DFT results

According to r2SCAN+rVV10, F<sub>2</sub>Zn in Cmce has an electron mass within layers of 0.47 m_e, an electron density of states mass of 0.50 m_e, an effective density of conduction states at 300 K of 8.8e+18 per cm³, a distance to the next conduction band of 1.56 eV, a hole mass of 4.5 m_e and a hole mass within layers of 3.3 m_e.
According to r2SCAN+rVV10, Cl<sub>8</sub>H<sub>2</sub>KNb in P-1 has an electron mass within layers of 4.9 m_e, an electron density of states mass of 8.5 m_e, an effective density of conduction states at 300 K of 6.2e+20 per cm³, a distance to the next conduction band of 0.01 eV, a hole mass of 6.7 m_e and a hole mass within layers of 6.9 m_e.
According to r2SCAN+rVV10, FeC<sub>6</sub>N<sub>2</sub>H<sub>4</sub>Br<sub>2</sub> in Pmc2<sub>1</sub> has an electron mass within layers of 2.8 m_e, an electron density of states mass of 3.2 m_e, an effective density of conduction states at 300 K of 1.4e+20 per cm³, a distance to the next conduction band of its spin of 0.00 eV, a hole mass of 26 m_e and a hole mass within layers of 37 m_e.
According to r2SCAN+rVV10, alpha-ClNZr in Pmmn has an electron mass within layers of 0.38 m_e, an electron density of states mass of 1.6 m_e, an effective density of conduction states at 300 K of 4.9e+19 per cm³, a distance to the next conduction band of 1.05 eV, a hole mass of 0.76 m_e and a hole mass within layers of 0.51 m_e.
According to r2SCAN+U+rVV10, VAlCl6 in #15 has an electron mass within layers of 12 m_e, an electron density of states mass of 12 m_e, an effective density of conduction states at 300 K of 9.8e+20 per cm³, a distance to the next conduction band of its spin of 0.00 eV, a hole mass of 11 m_e and a hole mass within layers of 8.3 m_e.
At the r2SCAN+rVV10 level, O<sub>2</sub>Pd in Cmce shows an electron mass within layers of 0.81 m_e, an electron density of states mass of 2.6 m_e, an effective density of conduction states at 300 K of 1.1e+20 per cm³, a distance to the next conduction band of 0.58 eV, a hole mass of 4.1 m_e and a hole mass within layers of 3.5 m_e.
According to r2SCAN+U+rVV10, FeMgMn<sub>5</sub>O<sub>12</sub> in P1 has an electron mass within layers of 1.4 m_e, an electron density of states mass of 1.6 m_e, an effective density of conduction states at 300 K of 5.2e+19 per cm³, a distance to the next conduction band of its spin of 0.12 eV, a distance to the conduction bottom of the other spin of 0.98 eV and a hole mass of 45 m_e.
At the r2SCAN+rVV10 level, GeHfS<sub>4</sub> in Cmc2<sub>1</sub> shows an electron mass within layers of 0.52 m_e, an electron density of states mass of 1.3 m_e, an effective density of conduction states at 300 K of 3.9e+19 per cm³, a distance to the next conduction band of 0.00 eV, a hole mass of 0.56 m_e and a hole mass within layers of 0.47 m_e.
At the r2SCAN+rVV10 level, Tl2HgI2F2 in C2/m shows an electron mass within layers of 1.3 m_e, an electron density of states mass of 5.2 m_e, an effective density of conduction states at 300 K of 3e+20 per cm³, a distance to the next conduction band of 1.72 eV, a hole mass of 1.2 m_e and a hole mass within layers of 0.95 m_e.
At the r2SCAN+U level, CrF<sub>6</sub>H<sub>2</sub>K in C2/c shows an electron mass within layers of 25 m_e, an electron density of states mass of 17 m_e, an effective density of conduction states at 300 K of 1.8e+21 per cm³, a distance to the next conduction band of its spin of 0.00 eV, a distance to the conduction bottom of the other spin of 1.08 eV and a hole mass of 19 m_e.
According to r²SCAN, Na(H2SeO3)(HSeO3) in Pc has an electron mass within layers of 1.8 m_e, an electron density of states mass of 4.9 m_e, an effective density of conduction states at 300 K of 2.7e+20 per cm³, a distance to the next conduction band of 0.00 eV, a hole mass of 7.6 m_e and a hole mass within layers of 6.6 m_e.
According to r2SCAN+rVV10, BrF<sub>2</sub>Ir in C2/m has an electron mass within layers of 1.3 m_e, an electron density of states mass of 2.1 m_e, an effective density of conduction states at 300 K of 7.6e+19 per cm³, a distance to the next conduction band of 0.13 eV, a hole mass of 3.5 m_e and a hole mass within layers of 3.7 m_e.
According to r2SCAN+rVV10, Br<sub>2</sub>ClGeTl in Cm has an electron mass within layers of 0.33 m_e, an electron density of states mass of 0.45 m_e, an effective density of conduction states at 300 K of 7.6e+18 per cm³, a distance to the next conduction band of 0.07 eV, a hole mass of 0.14 m_e and a hole mass within layers of 0.16 m_e.
At the r2SCAN+rVV10 level, Br<sub>7</sub>Na in P-1 shows an electron mass within layers of 0.63 m_e, an electron density of states mass of 2.3 m_e, an effective density of conduction states at 300 K of 8.8e+19 per cm³, a distance to the next conduction band of 0.07 eV, a hole mass of 1.8 m_e and a hole mass within layers of 1.9 m_e.
At the r2SCAN+U+rVV10 level, Cl<sub>2</sub>FV in C2/m shows an electron mass within layers of 6.3 m_e, an electron density of states mass of 7.9 m_e, an effective density of conduction states at 300 K of 5.6e+20 per cm³, a distance to the next conduction band of its spin of 0.03 eV, a hole mass of 12 m_e and a hole mass within layers of 9.7 m_e.
According to r2SCAN+U+rVV10, CaCl<sub>6</sub>Fe<sub>2</sub> in C2/m has an electron mass within layers of 2.5 m_e, an electron density of states mass of 4.5 m_e, an effective density of conduction states at 300 K of 2.4e+20 per cm³, a distance to the next conduction band of its spin of 0.19 eV, a hole mass of 7.2 m_e and a hole mass within layers of 4.8 m_e.